formula  symmetry  method  harmonic heat capacity at 298 K by a learned potential [J/(mol K)]  observed
hexagonal B1 F3  P6<sub>3</sub>/m  a learned potential, harmonic, at constant volume, without any electrons' part, on a structure that the potential relaxed and DFT didn't  66.4  -
rhombohedral O2 Si1  R-3c  a learned potential, harmonic, at constant volume, without any electrons' part, on a structure that the potential relaxed and DFT didn't  43.5  O2 Si1 (quartz, P3121): heat capacity = 45.3 J/(mol K) (single crystal, 293 K)
trigonal Ga<sub>3</sub>Te<sub>2</sub> (gallium telluride)  P-3m1  PET-MAD, harmonic, at constant volume, on a structure that the potential relaxed and DFT didn't  119.5  -
Lu2Zn2O5  C2/m  PET-MAD, harmonic, at constant volume, on a structure that the potential relaxed and DFT didn't  183.6  -